DFT results

r2SCAN predicts that SnYCa2O (P4/mmm) has a formation energy from the elements of -1.7 eV atom⁻¹.

r2SCAN gives K2CaSi2O8C (P6322) a shortest C–O bond length of 1.28 Å, a shortest Si–O bond length of 1.58 Å, a shortest Ca–O bond length of 2.30 Å and a shortest K–O bond length of 2.70 Å.

rev-vdW-DF2 predicts that NbBaP2 (R-3m) has a mean density of states in a window of roughly ±0.2 eV centred on EF of 0.667 states/eV per atom and an average band velocity magnitude at EF of 3.485 10⁵ m/s.

Boltzmann equation in PET-MAD, on a structure that the potential relaxed and DFT didn't predicts that ZrBiBaCs3Te3 (P21/c) (temperature: 300) has an isotropic average of the lattice thermal conductivity κl at 300 K from MLP-based BTE calculations of 0.24 W/m-K, a largest principal value of the lattice thermal conductivity tensor at 300 K (machine learning interatomic potential, phonon BTE) of 0.27 W/m-K, a lattice contribution to the thermal conductivity at 300 K, minimized over direction (Boltzmann equation, ML interatomic potential) of 0.22 W/m-K, a ratio of maximum to minimum directional lattice thermal conductivity at 300 K from the Boltzmann transport equation with a machine learning interatomic potential of 1.21, an isotopically pure mean κL at 300 K (MLIP, BTE) of 0.25 W/m-K and an average fractional linewidth Γ/ω at T = 300 K from the phonon BTE with an ML potential of 4.29 %.

r2SCAN gives GaAu2Y (R-3m) an Y 4d projected DOS at the Fermi level (states/eV per Y atom) of 0.57, an Au 5d projected DOS at the Fermi level (states/eV per Au atom) of 0.077, a Ga 4s projected DOS at the Fermi level (states/eV per Ga atom) of 0.059 and a Ga 4p projected DOS at the Fermi level (states/eV per Ga atom) of 0.44.

PBEsol predicts that a neutral interstitial hydrogen atom (H_i) in aluminum niobate (AlNbO4) (C2/c) (simulation box of 24 atoms) has a total spin magnetic moment of the cell of 1 μB.

r²SCAN+SOC gives valence-band holes in barium calcium tungstate (Ba2CaWO6) (C2/m) a max. power factor/τ (T = 300 K) of 34 ×10¹⁰ W/(m K² s), a max. power factor/τ (T = 600 K) of 47 ×10¹⁰ W/(m K² s) and a max. power factor/τ (T = 900 K) of 51 ×10¹⁰ W/(m K² s).

r2SCAN predicts that Ag4Y3Si4 (Immm) has an ε1 at 633 nm of 7.9 and an imaginary relative permittivity (2nk) at 633 nm of 19.

PBEsol gives IrMn2 (C2/m) (external pressure of 3 GPa) a computed band-gap energy of 0.0 eV.

PBEsol gives BiBaK (F-43m) an isotropic Poisson ratio (VRH) of 0.296, a polycrystalline P-wave velocity of 2.606 km/s, a vt (polycrystal) of 1.403 km/s and a θD from elastic constants of 129.2 K.

optPBE-vdW predicts that a (100)-oriented Cu8Se surface (I4/mmm) (t_film = 15.6 Å) (remark: doubtful) has a mean density of states in a window of roughly ±0.2 eV centred on EF of 0.304 states/eV per atom.

r2SCAN gives AlV3 (P4/mmm) a worst-axis resistivity scaling figure of merit ρ0 × λ of 30.2 ×10⁻¹⁶ Ω m².